Computed values

* Ti<sub>2</sub>Ni<sub>5</sub> (space group R-3m): r2SCAN meta-GGA conventional cell volume (hexagonal axes) 256.0 Å³, number of formula units Z 3
* Ag3Hg (space group Pm-3m): PET-OMAD-S (machine-learned potential) conventional cell volume (Z = 1) 70.01 Å³
* CrB-type YCo (space group Cmcm): r2SCAN meta-GGA conventional cell volume 167.2 Å³, number of formula units Z 4
* K<sub>2</sub>Ca<sub>2</sub>NF<sub>3</sub> (space group R-3m): r2SCAN meta-GGA conventional cell volume (hexagonal axes) 402.2 Å³, number of atoms in the cell 24
* Cs<sub>2</sub>SnPbCl<sub>6</sub> (space group P4/mmm): PET-MAD-S 1.6+D3(BJ) (machine-learned potential) conventional cell volume (Z = 1) 349.6 Å³
* Ba<sub>4</sub>Zn<sub>2</sub>Sb<sub>3</sub>P (space group Cm): AM05 conventional cell volume 665.5 Å³, number of atoms in the cell 20
* TiPtS<sub>3</sub>Se (space group P3m1): optPBE-vdW conventional cell volume (Z = 1) 122.7 Å³
* ZrGeO<sub>4</sub> (zirconium orthogermanate) (space group Cmmm): rigid-ion Morse (force field) conventional cell volume 132.7 Å³, number of atoms in the cell 12
* Nb<sub>3</sub>BN (space group R-3): r2SCAN meta-GGA conventional cell volume (hexagonal axes, Z = 6) 396.0 Å³
* Ba<sub>3</sub>WN<sub>4</sub> (space group Pbca): HSE06 hybrid DFT conventional cell volume 1391 Å³, number of atoms in the cell 64
* Pb<sub>3</sub>InO (space group Pm-3m): SevenNet-0 (machine-learned potential) conventional cell volume 136.8 Å³, number of formula units Z 1
* TaMoSi (space group Ima2): r2SCAN meta-GGA conventional cell volume (Z = 4) 182.9 Å³
* Li<sub>2</sub>AgBi (space group F-43m): PET-OMat-S (machine-learned potential) conventional cell volume 321.1 Å³, number of formula units Z 4, volume per atom 20.07 Å³
* Cr<sub>4</sub>Si<sub>3</sub> (space group I222): r2SCAN meta-GGA conventional cell volume (42 atoms) 543.1 Å³
* Nb<sub>2</sub>Mo<sub>2</sub>Cr<sub>6</sub>CoNi (space group P2/m): DFT (PBEsol) conventional cell volume (Z = 1) 153.4 Å³, volume per atom 12.78 Å³
* SrMgAgSn<sub>2</sub> (space group I-4m2): r2SCAN+D3(BJ) conventional cell volume (10 atoms) 259.7 Å³